SevenNet-l3i5 (machine-learned potential) gives YGa6 (No. 221) a volume of the unit cell of 205.4 Å³ and a number of atoms in the cell of 7.
r²SCAN gives RbWTe3 (No. 194) a volume of the unit cell of 343.4 Å³ and a number of formula units Z of 2.
r²SCAN predicts that HfWNbC3 (No. 156) has a volume of the unit cell of 67.92 Å³ and a number of formula units Z of 1.
r²SCAN predicts that beta-CuSe has a volume of the unit cell of 470.9 Å³, a number of formula units Z of 12 and a volume per atom of 19.62 Å³.
GGA-PBEsol gives Ag5Cu2Au (No. 1) a volume of the unit cell of 248.8 Å³, a number of atoms in the cell of 16 and a volume per atom of 15.55 Å³.
MACE-MPA-0 (machine-learned potential) gives SrBi2HfS4O2 (No. 1) a volume of the unit cell (Z = 1) of 242.5 Å³.
vdW-DF-cx gives In2TeSe (No. 164) a volume of the unit cell of 260.3 Å³, a number of formula units Z of 2 and a volume per atom of 32.54 Å³.
r²SCAN predicts that MoCr2Ge (Ama2) has a volume of the unit cell of 216.8 Å³, a number of formula units Z of 4 and a volume per atom of 13.55 Å³.
PBE+D3(BJ) predicts that Si3GeC2O4 (C2) has a volume of the unit cell of 221.9 Å³ and a number of formula units Z of 2.
r²SCAN predicts that Sc2CuGe2 (No. 127) has a volume of the unit cell (10 atoms) of 174.9 Å³.
GGA-PBE gives TiAl2 (Cmmm) a volume of the unit cell (Z = 4) of 191.6 Å³.
HSE predicts that FeAuNi (No. 107) has a volume of the unit cell (Z = 2) of 85.02 Å³.